First-principles data

- tetragonal Sr₂CuO₂Se (space group P4/mmm, No. 123): r2SCAN magnetic moment per formula unit 0.00 μB
- monoclinic TlBaMnBr₅ (space group C2/c, No. 15): r2SCAN+U+rVV10 magnetic moment per formula unit 0.00 μB
- NbW4Si10 (space group I4/mmm): PBEsol magnetic moment per formula unit 0.00 μB
- Ba2CdTe3 (space group Pnma): r2SCAN+rVV10 magnetic moment per formula unit 0.00 μB
- cubic Rb₂SiF₆ (space group Fm3̄m, No. 225): r2SCAN0 magnetic moment per formula unit 0.00 μB
- cubic MoTe₂ (space group Pa3̄, No. 205): PBEsol (remark: another spin order may be lower) magnetic moment per formula unit 2.00 μB
- cubic SrCaDySbO₆ (space group F4̄3m, No. 216): PBE (remark: another spin order may be lower) magnetic moment per formula unit 5.0 μB
- B2 TmCd: LDA (remark: other calculations of this phase find no net moment) magnetic moment per formula unit 1.22 μB
- monoclinic Cs₂U₂O₇ (space group C2/m, No. 12): r2SCAN+U magnetic moment per formula unit 0.00 μB
- tetragonal HfFeIr₂Co₂Ga₂ (space group P4̄m2, No. 115): HSE06 (remark: another spin order may be lower) magnetic moment per formula unit 6.0 μB
- trigonal LiCrS₂ (space group P3̄m1, No. 164): r2SCAN magnetic moment per formula unit 0.00 μB
- cubic Au₄S (space group P4̄3m, No. 215): r2SCAN+rVV10 magnetic moment per formula unit 0.00 μB
- rhombohedral K₆CdTl₆Pb₆ (space group R3̄, No. 148): r2SCAN magnetic moment per formula unit 0.00 μB
- orthorhombic ZnSnN₂ (space group Pmc2₁, No. 26): r2SCAN magnetic moment per formula unit 0.00 μB
- hexagonal Sr₅V₃O₁₃ (space group P6₃/m, No. 176): r2SCAN magnetic moment per formula unit 0.00 μB
- Sb2SiSe5 (space group C2/m): r2SCAN+rVV10 magnetic moment per formula unit 0.00 μB
- HfVS4 (space group P2/m): r2SCAN+D3(BJ) magnetic moment per formula unit 1.00 μB
- Y3Co2Zn (space group P4/mmm): HSE06 (remark: another spin order may be lower) magnetic moment per formula unit 1.31 μB
- beta′-MoO₃: r2SCAN+U+rVV10 magnetic moment per formula unit 0.00 μB
- cubic CaLuPd₂ (space group Fm3̄m, No. 225): r2SCAN magnetic moment per formula unit 0.00 μB
- orthorhombic NaIrO₃ (space group Imma, No. 74): r2SCAN (remark: the magnetic order is undecided) magnetic moment per formula unit 1.87 μB
- hexagonal Cr₄VN₃ (space group P6₃/mmc, No. 194): PBEsol (remark: another spin order may be lower) magnetic moment per formula unit 3.61 μB
- cubic Ti₂VPt (space group Fm3̄m, No. 225): LDA (VWN) magnetic moment per formula unit 0.00 μB
- orthorhombic HfTi₃N₅ (space group Cmcm, No. 63): r2SCAN magnetic moment per formula unit 0.00 μB